Crystal  Space group  Theory  n(Sn 5p) per atom summed over filled states  Centre of gravity of the occupied Sn 5p states with respect to the Fermi energy [eV]
GaSn  Pm-3m  DFT-r2SCAN  2.2  -3.50